[r2SCAN] orthorhombic Ni5Co in #65: reflectance (450 nm) = 68 %, reflectance (550 nm) = 67 %, reflectance (633 nm) = 67 %, reflectance (650 nm) = 68 %
[r2SCAN] V4Cr3Fe in P4/mmm: mean spins with what they induce (V) = 1.4 μB, mean spins with what they induce (Fe) = 1.74 μB